compound & symmetry & functional & result \\
\hline
BrCu$_6$LuO$_8$ & Fm$\bar{3}$m, No. 225 & r2SCAN meta-GGA & Lu 5d PDOS at E$_F$ (states/eV/Lu atom) 0.009; Lu 4f PDOS at E$_F$ (states/eV/Lu atom) 0.008; Cu 3d PDOS at E$_F$ (states/eV/Cu atom) 0.13; Br 4p PDOS at E$_F$ (states/eV/Br atom) 0.027; O 2p PDOS at E$_F$ (states/eV/O atom) 0.13 \\
V3Mn2 & P4/mmm & r2SCAN meta-GGA & V 3d PDOS at E$_F$ (states/eV/V atom) 0.61; Mn 3d PDOS at E$_F$ (states/eV/Mn atom) 0.27 \\
Au$_5$PtZn$_8$ & I$\bar{4}$, No. 82 & r2SCAN meta-GGA & Pt 5d PDOS at E$_F$ (states/eV/Pt atom) 0.18; Au 5d PDOS at E$_F$ (states/eV/Au atom) 0.056; Zn 3d PDOS at E$_F$ (states/eV/Zn atom) 0.007 \\
Ba2PtAg & Amm2 & r2SCAN meta-GGA & Ba 5d PDOS at E$_F$ (states/eV/Ba atom) 0.72; Pt 5d PDOS at E$_F$ (states/eV/Pt atom) 0.13; Ag 4d PDOS at E$_F$ (states/eV/Ag atom) 0.023 \\
Hf$_3$NSi & Cmcm, No. 63 & r2SCAN meta-GGA & Hf 5d PDOS at E$_F$ (states/eV/Hf atom) 0.55; Si 3p PDOS at E$_F$ (states/eV/Si atom) 0.15; N 2p PDOS at E$_F$ (states/eV/N atom) 0.060 \\
Mn$_3$Pd$_{12}$Ti & P4/mmm, No. 123 & r2SCAN meta-GGA & Ti 3d PDOS at E$_F$ (states/eV/Ti atom) 0.53; Mn 3d PDOS at E$_F$ (states/eV/Mn atom) 0.18; Pd 4d PDOS at E$_F$ (states/eV/Pd atom) 0.65 \\
AgCl$_6$CuMn & C2/c, No. 15 & r²SCAN+U & Ag 4d PDOS at E$_F$ (states/eV/Ag atom) 0.10; Cu 3d PDOS at E$_F$ (states/eV/Cu atom) 0.005; Mn 3d PDOS at E$_F$ (states/eV/Mn atom) 0.27; Cl 3p PDOS at E$_F$ (states/eV/Cl atom) 0.095 \\
CoPd$_3$ & P4/mmm, No. 123 & r2SCAN meta-GGA & Co 3d PDOS at E$_F$ (states/eV/Co atom) 1.65; Pd 4d PDOS at E$_F$ (states/eV/Pd atom) 0.53 \\
NP$_3$Se$_4$Y$_8$ & R$\bar{3}$m, No. 166 & r2SCAN meta-GGA & Y 4d PDOS at E$_F$ (states/eV/Y atom) 0.52; P 3p PDOS at E$_F$ (states/eV/P atom) 0.062; N 2p PDOS at E$_F$ (states/eV/N atom) 0.049; Se 4p PDOS at E$_F$ (states/eV/Se atom) 0.071 \\
Au$_6$ScY & Pmm2, No. 25 & r2SCAN meta-GGA & Y 4d PDOS at E$_F$ (states/eV/Y atom) 0.54; Sc 3d PDOS at E$_F$ (states/eV/Sc atom) 0.77; Au 5d PDOS at E$_F$ (states/eV/Au atom) 0.059 \\
Au$_6$SbSn$_2$ & C2/m, No. 12 & r2SCAN meta-GGA & Au 5d PDOS at E$_F$ (states/eV/Au atom) 0.081; Sn 5s PDOS at E$_F$ (states/eV/Sn atom) 0.088; Sn 5p PDOS at E$_F$ (states/eV/Sn atom) 0.37; Sb 5s PDOS at E$_F$ (states/eV/Sb atom) 0.046; Sb 5p PDOS at E$_F$ (states/eV/Sb atom) 0.51 \\
Al$_5$Pd$_4$Y$_2$ & Fmmm, No. 69 & r2SCAN meta-GGA & Y 4d PDOS at E$_F$ (states/eV/Y atom) 0.48; Pd 4d PDOS at E$_F$ (states/eV/Pd atom) 0.15; Al 3p PDOS at E$_F$ (states/eV/Al atom) 0.27 \\
Ir$_2$MoPt & Ama2, No. 40 & r2SCAN meta-GGA & Mo 4d PDOS at E$_F$ (states/eV/Mo atom) 0.89; Ir 5d PDOS at E$_F$ (states/eV/Ir atom) 0.64; Pt 5d PDOS at E$_F$ (states/eV/Pt atom) 0.52 \\
Ba$_2$In$_3$MgSn$_4$ & P$\bar{4}$m2, No. 115 & r2SCAN meta-GGA & Ba 5d PDOS at E$_F$ (states/eV/Ba atom) 0.21; In 5s PDOS at E$_F$ (states/eV/In atom) 0.10; In 5p PDOS at E$_F$ (states/eV/In atom) 0.19; Sn 5s PDOS at E$_F$ (states/eV/Sn atom) 0.052; Sn 5p PDOS at E$_F$ (states/eV/Sn atom) 0.26 \\
Ca2Rh3PtSi4 & P-4m2 & r2SCAN meta-GGA & Ca 3d PDOS at E$_F$ (states/eV/Ca atom) 0.45; Rh 4d PDOS at E$_F$ (states/eV/Rh atom) 0.56; Pt 5d PDOS at E$_F$ (states/eV/Pt atom) 0.24; Si 3p PDOS at E$_F$ (states/eV/Si atom) 0.52 \\
Ga$_2$PtZr & Cmcm, No. 63 & r2SCAN meta-GGA & Zr 4d PDOS at E$_F$ (states/eV/Zr atom) 0.74; Pt 5d PDOS at E$_F$ (states/eV/Pt atom) 0.21; Ga 4s PDOS at E$_F$ (states/eV/Ga atom) 0.018; Ga 4p PDOS at E$_F$ (states/eV/Ga atom) 0.13 \\
Ca2Ni4Sb3As & P-4m2 & r2SCAN meta-GGA & Ca 3d PDOS at E$_F$ (states/eV/Ca atom) 0.28; Ni 3d PDOS at E$_F$ (states/eV/Ni atom) 0.62; Sb 5s PDOS at E$_F$ (states/eV/Sb atom) 0.040; Sb 5p PDOS at E$_F$ (states/eV/Sb atom) 0.41; As 4s PDOS at E$_F$ (states/eV/As atom) 0.077; As 4p PDOS at E$_F$ (states/eV/As atom) 0.31 \\
MnNi$_2$Se$_4$ & C2/m, No. 12 & r2SCAN meta-GGA & Ni 3d PDOS at E$_F$ (states/eV/Ni atom) 0.47; Mn 3d PDOS at E$_F$ (states/eV/Mn atom) 0.35; Se 4p PDOS at E$_F$ (states/eV/Se atom) 0.48 \\
AgMg$_5$Y & Cmcm, No. 63 & r2SCAN meta-GGA & Y 4d PDOS at E$_F$ (states/eV/Y atom) 1.04; Ag 4d PDOS at E$_F$ (states/eV/Ag atom) 0.033 \\
Ta3VSe6 & P6322 & r2SCAN meta-GGA & Ta 5d PDOS at E$_F$ (states/eV/Ta atom) 0.20; V 3d PDOS at E$_F$ (states/eV/V atom) 0.46; Se 4p PDOS at E$_F$ (states/eV/Se atom) 0.042 \\
Ga$_3$IrSr$_2$ & P6$_3$/mmc, No. 194 & r2SCAN meta-GGA & Sr 4d PDOS at E$_F$ (states/eV/Sr atom) 0.33; Ir 5d PDOS at E$_F$ (states/eV/Ir atom) 0.44; Ga 4s PDOS at E$_F$ (states/eV/Ga atom) 0.031; Ga 4p PDOS at E$_F$ (states/eV/Ga atom) 0.41 \\
Ge$_4$Pd$_3$ & R$\bar{3}$m, No. 166 & r2SCAN meta-GGA & Pd 4d PDOS at E$_F$ (states/eV/Pd atom) 0.23; Ge 4s PDOS at E$_F$ (states/eV/Ge atom) 0.083; Ge 4p PDOS at E$_F$ (states/eV/Ge atom) 0.35 \\
Ge4Te2SeS & Fmm2 & r²SCAN+rVV10 & Ge 4s PDOS at E$_F$ (states/eV/Ge atom) 0.001; Ge 4p PDOS at E$_F$ (states/eV/Ge atom) 0.002; Te 5s PDOS at E$_F$ (states/eV/Te atom) 0.00; Te 5p PDOS at E$_F$ (states/eV/Te atom) 0.006; Se 4p PDOS at E$_F$ (states/eV/Se atom) 0.001; S 3p PDOS at E$_F$ (states/eV/S atom) 0.001 \\
BiSbTi$_6$ & Amm2, No. 38 & r2SCAN meta-GGA & Ti 3d PDOS at E$_F$ (states/eV/Ti atom) 0.80; Bi 6s PDOS at E$_F$ (states/eV/Bi atom) 0.005; Bi 6p PDOS at E$_F$ (states/eV/Bi atom) 0.080; Sb 5s PDOS at E$_F$ (states/eV/Sb atom) 0.005; Sb 5p PDOS at E$_F$ (states/eV/Sb atom) 0.072 \\